DFT results

At the DFT-r2SCAN level, Li2HgSiO4 (#121) shows a magnetization M of 0.00 μB per atom. According to DFT-r2SCAN, KOsF6 (#148) has a mean force-constant self-term for K of 25 N/m, a mean force-constant self-term for Os of 936 N/m and a mean force-constant self-term for F of 168 N/m.